First-principles data

Crystal  Space group  Theory  Remark  Result
FeAl(AsO4)2  C2, monoclinic  r²SCAN+U  -  magnetic moment 0.00 μB per formula unit
FeCo4Ga3  R-3m  r²SCAN  other calculations of this phase find no net moment  total spin moment 6.18 μB/formula unit
Ti7O13  P-1  r²SCAN+U  -  magnetic moment per formula unit 1.0 μB
Na2ZnGeSe4  Pc, monoclinic  r²SCAN+rVV10  -  net moment 0.00 μB/formula unit